With GGA-PBEsol, we obtain for Cu2ZnZrSe4 (space group I-42m, #121) a computed band gap of 0.78 eV. With r²SCAN, we obtain for Cr12BP3 (space group P1, #1) a states at the Fermi level per eV per atom of its element (Cr 3d) of 0.45, a states at the Fermi level per eV per atom of its element (B 2p) of 0.078 and a states at the Fermi level per eV per atom of its element (P 3p) of 0.074. Calculations on CrFe2Rh2 (space group C2/c) with r²SCAN yield a nearest neighbours (Fe–Fe) of 2.59 Å and a nearest neighbours (Cr–Rh) of 2.60 Å. Calculations on ordered In0.8Al0.2P (space group I-4, #82) with r2SCAN+D3(BJ)+SOC (remark: doubtful: it includes the strain energy of another functional's geometry) yield a formation energy of -0.43 eV per atom. With r2SCAN+U, we obtain for Co2P2O7·2H2O (space group P21/c, #14) an elastic constant (C11) of 170 GPa, an elastic constant (C12) of 45.2 GPa, an elastic constant (C13) of 45.1 GPa, an elastic constant (C22) of 99.7 GPa, an elastic constant (C23) of 50.3 GPa and an elastic constant (C33) of 129 GPa. Calculations on Sr3Pa2ZrN6 (space group C2/m, #12) with r²SCAN yield a reflectance (450 nm) of 22 %, a reflectance (550 nm) of 19 %, a reflectance (633 nm) of 17 % and a reflectance (650 nm) of 15 %. Calculations on Mg vacancy in MgSeO3 (space group Pnma) (in the growth that favours it most) with r2SCAN with HSE06 band edges yield a formation energy with Fermi level at valence band top (charge +2) of 2.83 eV, a formation energy with Fermi level at valence band top (charge -1) of 3.98 eV and a formation energy with Fermi level at valence band top (charge -2) of 5.75 eV. With HSE06+D3, we obtain for C10H6Br2N2O4 (space group P-1, #2) (1 GPa) a lattice constant a of 4.902 Å, a lattice constant b of 5.820 Å, a lattice constant c of 10.31 Å, a density of 2.228 g/cm³, a mean distance to the nearest neighbour of 1.223 Å and a shortest distance from O to its first shell of neighbours of 1.023 Å. Calculations on MgZr2Ge2 (space group P4/mbm, #127) with r²SCAN yield a mean Bader charge (Mg) of 1.43 e, a mean Bader charge (Zr) of 1.25 e and a mean Bader charge (Ge) of -1.97 e. Calculations on KErIn2Br6 (space group R3, #146) with r2SCAN+rVV10 shifted to the HSE06 gap (remark: 4f levels left out) yield an onset of direct absorption at 1 per μm of 4.17 eV, a computed onset above band gap of 0.13 eV, an onset of direct absorption at 10 per μm of 4.23 eV, a direct absorption at 589 nm of 0.00 per μm and an efficiency of an ideal solar cell 0.5 μm thick by direct absorption of 0.0 %. Calculations on In6Ga3Sn (space group R32) with r²SCAN yield an interband ε2 (0.5 eV) of 160, an interband ε2 (0.75 eV) of 119, an interband ε2 (1 eV) of 94, an interband ε2 (1.25 eV) of 68, an interband ε2 (1.5 eV) of 46 and an interband ε2 (2 eV) of 23. With r2SCAN + spin-orbit coupling, we obtain for valence-band holes in ZnGaAlO4 (space group Imma, #74) a Seebeck coefficient at 600 K (doping 1e+18 per cm³) of 858 μV/K, a Seebeck coefficient at 600 K (doping 1e+19 per cm³) of 659 μV/K, a Seebeck coefficient at 600 K (doping 1e+20 per cm³) of 461 μV/K and a Seebeck coefficient at 600 K (doping 1e+21 per cm³) of 265 μV/K.